{"compound": "In3Se2S2", "space_group": "C2/m", "system": "(10-1) surface", "method": "r²SCAN", "surface energy [J m⁻²]": 0.3}